r2SCAN+D3(BJ) gives HfZr₂S₂Se₄ (#156) (at 6 GPa) a change in volume of -11.35 %.

HSE06 hybrid DFT gives Cd₂GeSiAs₄ (#82) (at 1.5 GPa) a change in volume of -2.183 %.

r2SCAN meta-GGA predicts that Si₇C (#115) (at 10 GPa) has a change in volume of -7.425 %.

r2SCAN meta-GGA gives GaAlPSb (#115) (at 3 GPa) a change in volume of -3.936 %.

r2SCAN meta-GGA gives ordered Sn₀.₂₅Si₀.₂₅Ge₀.₅ (#115) (at 0.5 GPa) a change in volume of -0.741 %.

r2SCAN meta-GGA predicts that In6N3PAs2 (P31m) (at 4 GPa) has a change in volume of -4.311 %.

r2SCAN meta-GGA gives Bi₂RuTiO₆ (bismuth ruthenium titanium oxide) (#166) (at 3 GPa) a change in volume of -2.386 %.